We ran PBEsol with the coupling to phonons on dizirconium silicide (space group No. 140) and found that its Sommerfeld coefficient γ is 3.88 mJ/(mol K²).